r2SCAN gives La4PtGa [P21/m] a Fermi-level DOS including spin-orbit effects of 0.94 per eV per atom.
r2SCAN gives PbYbCuSe₃ [Cmcm] a Fermi-level DOS including spin-orbit effects of 0.70 per eV per atom.
r2SCAN gives Pt₂RhGa [Fmmm] a Fermi-level DOS including spin-orbit effects of 0.66 per eV per atom.
r2SCAN predicts that Mg₃TaPd₁₂ [P4/mmm] has a Fermi-level DOS including spin-orbit effects of 0.82 per eV per atom.
r²SCAN+U predicts that Ni₂ScSnO₆ [R3] has a Fermi-level DOS including spin-orbit effects of 0.19 per eV per atom.
r2SCAN predicts that Sc₄SnAsTe₂ [P2/m] has a Fermi-level DOS including spin-orbit effects of 0.34 per eV per atom.
r2SCAN predicts that Ba₂Pt₃ZnGa₄ [P4̄m2] has a Fermi-level DOS including spin-orbit effects of 0.51 per eV per atom.
r2SCAN predicts that CrIr₂Al₈ [Immm] has a Fermi-level DOS including spin-orbit effects of 0.12 per eV per atom and a cohesive energy with SOC of 4.65 eV per atom.
r2SCAN gives Mn2Pd3Au3 [Immm] a Fermi-level DOS including spin-orbit effects of 0.26 per eV per atom.
r2SCAN predicts that Sr₃In₆Sn₅ [Pmmn] has a Fermi-level DOS including spin-orbit effects of 0.35 per eV per atom.
r2SCAN predicts that Zr₆Au₁₆Al₇ [Fm3̄m] has a Fermi-level DOS including spin-orbit effects of 0.28 per eV per atom.
r2SCAN gives UNiP2 [I4/mmm] a Fermi-level DOS including spin-orbit effects of 0.65 per eV per atom.
r2SCAN gives Hf₄CN [Imma] a Fermi-level DOS including spin-orbit effects of 0.63 per eV per atom and a cohesive energy with SOC of 7.11 eV per atom.
r2SCAN gives SrCa₃Ir [C2/m] a Fermi-level DOS including spin-orbit effects of 0.55 per eV per atom.
r2SCAN predicts that Ca₂PdCuSb₂ [P6̄m2] has a Fermi-level DOS including spin-orbit effects of 0.29 per eV per atom.
r2SCAN predicts that CaLaIr₂Zn [Imm2] has a Fermi-level DOS including spin-orbit effects of 0.45 per eV per atom and a cohesive energy with SOC of 4.65 eV per atom.
r²SCAN+rVV10 predicts that La2BiSbTe2 [P-4m2] has a Fermi-level DOS including spin-orbit effects of 0.11 per eV per atom.
r²SCAN+rVV10 gives Sr2AlSnSe5 [Cmc21] a Fermi-level DOS including spin-orbit effects of 0.28 per eV per atom.
r²SCAN+rVV10 predicts that AgTiTe₃ [P2₁/m] has a Fermi-level DOS including spin-orbit effects of 0.37 per eV per atom.
r²SCAN+rVV10 predicts that PtAgSb₆ [C2/m] has a Fermi-level DOS including spin-orbit effects of 0.43 per eV per atom.
r2SCAN predicts that Li2CuSn2 [I41/amd] has a Fermi-level DOS including spin-orbit effects of 0.25 per eV per atom.
r2SCAN predicts that Rb₈Au₅Br [I4̄] has a Fermi-level DOS including spin-orbit effects of 0.66 per eV per atom.
r2SCAN predicts that La₈IrAg₂ [C2/m] has a Fermi-level DOS including spin-orbit effects of 1.04 per eV per atom.
r2SCAN predicts that Y₂VPt₉ [P4/mmm] has a Fermi-level DOS including spin-orbit effects of 0.68 per eV per atom and a cohesive energy with SOC of 5.76 eV per atom.
r2SCAN predicts that La₂Pd₃PtGa₂ [P3m1] has a Fermi-level DOS including spin-orbit effects of 0.48 per eV per atom.
r2SCAN gives V₄AuGaN₂ [P6̄m2] a Fermi-level DOS including spin-orbit effects of 0.51 per eV per atom.
r2SCAN predicts that Sc₄RuPt₂ [R3̄m] has a Fermi-level DOS including spin-orbit effects of 0.53 per eV per atom and a cohesive energy with SOC of 5.66 eV per atom.
r2SCAN gives Sc₆MgHf [P4/mmm] a Fermi-level DOS including spin-orbit effects of 1.02 per eV per atom and a cohesive energy with SOC of 3.91 eV per atom.
r2SCAN predicts that alpha-Co₃Sn₂ has a Fermi-level DOS including spin-orbit effects of 0.61 per eV per atom.
r2SCAN gives SrNi₂Sn [R3̄m] a Fermi-level DOS including spin-orbit effects of 0.56 per eV per atom.
r²SCAN+rVV10 gives CsInPuSe₃ [P2₁/m] a Fermi-level DOS including spin-orbit effects of 0.38 per eV per atom.
r2SCAN gives MgIn₆Sn₅ [Cmmm] a Fermi-level DOS including spin-orbit effects of 0.45 per eV per atom.